Simulation summary

When SrLa2Mg9 in R-3m is calculated with r²SCAN, the shear modulus is 18.6 GPa, the tensile modulus is 47.2 GPa, the Poisson's ratio (μ) is 0.27, the theoretical density is 2.87 g/cm³, the bulk modulus −V(∂P/∂V) is 34.0 GPa and the universal anisotropy factor AU is 0.18.
We ran r²SCAN on trigonal ScTi3C2S2 in No. 156 and found that its shear modulus is 132 GPa, its tensile modulus is 317 GPa, its Poisson's ratio (μ) is 0.20, its theoretical density is 4.39 g/cm³, its bulk modulus −V(∂P/∂V) is 173 GPa and its universal anisotropy factor AU is 0.03.
We ran r²SCAN on tetragonal Sr2AuIn7 in No. 99 and found that its shear modulus is 17.8 GPa, its tensile modulus is 47.5 GPa, its Poisson's ratio (μ) is 0.34, its theoretical density is 7.07 g/cm³, its bulk modulus −V(∂P/∂V) is 47.8 GPa and its universal anisotropy factor AU is 0.30.
As measured, FeS (troilite) has a bulk modulus of 82 GPa (single crystal, isothermal, diamond-anvil XRD). As measured, FeS (troilite, P-62c) has a density of 4.83 g/cm³ (at STP). We ran r2SCAN+rVV10 on orthorhombic iron(II) sulfide (FeS) in No. 67 and found that its shear modulus is 22.1 GPa, its tensile modulus is 54.1 GPa, its Poisson's ratio (μ) is 0.22, its theoretical density is 3.98 g/cm³, its bulk modulus −V(∂P/∂V) is 26.4 GPa and its universal anisotropy factor AU is 2.7.
We ran r²SCAN on tetragonal Zn2GeSiAs4 in No. 121 and found that its shear modulus is 45.3 GPa, its tensile modulus is 113 GPa, its Poisson's ratio (μ) is 0.24, its theoretical density is 5.02 g/cm³, its bulk modulus −V(∂P/∂V) is 73.2 GPa and its universal anisotropy factor AU is 0.49.
We ran r2SCAN+rVV10 on monoclinic Pr3CCl5 in No. 15 and found that its shear modulus is 16.7 GPa, its tensile modulus is 43.8 GPa, its Poisson's ratio (μ) is 0.31, its theoretical density is 4.32 g/cm³, its bulk modulus −V(∂P/∂V) is 38.8 GPa and its universal anisotropy factor AU is 1.3.
We ran r²SCAN on orthorhombic Ca3MnP3 in No. 44 and found that its shear modulus is 28.1 GPa, its tensile modulus is 72.5 GPa, its Poisson's ratio (μ) is 0.29, its theoretical density is 2.75 g/cm³, its bulk modulus −V(∂P/∂V) is 57.8 GPa and its universal anisotropy factor AU is 0.24.
When Ba2YTi3O8 in P4/mmm is calculated with r²SCAN, the shear modulus is 96 GPa and the tensile modulus is 240 GPa.
When monoclinic Sc2Hf3ZrN6 in No. 12 is calculated with r²SCAN, the shear modulus is 182 GPa, the tensile modulus is 440 GPa, the Poisson's ratio (μ) is 0.21, the theoretical density is 9.57 g/cm³, the bulk modulus −V(∂P/∂V) is 254 GPa and the universal anisotropy factor AU is 0.08.
When half-Heusler HfPdSn in F-43m is calculated with r²SCAN, the shear modulus is 64.6 GPa, the tensile modulus is 167 GPa, the Poisson's ratio (μ) is 0.29, the theoretical density is 10.6 g/cm³, the bulk modulus −V(∂P/∂V) is 135 GPa and the universal anisotropy factor AU is 0.17.
When La4MgZn2Al in R-3m is calculated with r²SCAN, the shear modulus is 22.7 GPa, the tensile modulus is 57.9 GPa, the Poisson's ratio (μ) is 0.28, the theoretical density is 5.46 g/cm³, the bulk modulus −V(∂P/∂V) is 43.0 GPa and the universal anisotropy factor AU is 1.2.
When rhombohedral CuMgIn4S8 in No. 160 is calculated with r²SCAN, the shear modulus is 24.1 GPa, the tensile modulus is 65.2 GPa, the Poisson's ratio (μ) is 0.35, the theoretical density is 4.41 g/cm³, the bulk modulus −V(∂P/∂V) is 74.7 GPa and the universal anisotropy factor AU is 0.81.